DFT results

Compound, Space group, System, Theory, Remark, E_f [eV atom⁻¹]
Ba₂MgSnTe₅, "Cmc2₁, orthorhombic", -, r2SCAN+rVV10, -, -1.22
CuGeF₆, "P3̄, trigonal", -, SevenNet-0 (machine-learned potential), -, -1.88
Sr3Ga2O6, P21/c, -, HSE06, -, -2.46
CaLaCuGaO₅, "Cm, monoclinic", -, r2SCAN, -, -2.51
Sm₄(HO₂)(SeO₃)₄(OH)₃·4H₂O, "P1, triclinic", -, r2SCAN+rVV10, -, -1.71
GaTa₃N₆, "P1̄, triclinic", -, r2SCAN, -, -1.00
hexagonal InGaO₃, -, -, r2SCAN, -, -1.97
Ti6Fe7Zn5, R-3m, no spin, r2SCAN, -, 0.01
ordered PtS₁.₅Te₀.₅, "P3m1, trigonal", -, HSE06+D3(BJ), doubtful: it relaxed to a cell whose proportions differ from the given one's by over 8%, -0.46
LaAu₂Ga₂, "P4/nmm, tetragonal", -, r2SCAN, -, -0.76
Na2Pt2P2S7O, Cm, -, WC, -, -0.76
PrY₃S₆, "P2₁/m, monoclinic", -, r2SCAN, -, -2.42
BaGaSi5, Pnma, -, r2SCAN, -, -0.18
YSc₄N₅, "P1̄, triclinic", -, r2SCAN, -, -2.09
La₂CoAuC, "P4/mmm, tetragonal", -, HSE06, -, -0.34
Ta₆W₃Re, "P2₁/m, monoclinic", -, r2SCAN, -, -0.17
Zn4Al3GaAs4O4, P1, -, PBEsol, -, -0.93
CsV₃O₆(SeO₃)₂, "P6₃, hexagonal", -, r2SCAN, -, -1.96
ZnMnCr₂F₈, "C2/m, monoclinic", -, r2SCAN+U, -, -2.72
W₅Al₂C₃, "R3̄m, rhombohedral", -, r2SCAN, -, 0.09
BaYAuTe₂Se, "Cmcm, orthorhombic", -, r2SCAN+rVV10, -, -1.55
KIrSe2, R3m, -, r2SCAN, -, -0.77
Ni7O8, Cmmm, -, r2SCAN+U, -, -1.14
La₂FeCuC, "P4/mmm, tetragonal", -, r2SCAN, -, -0.11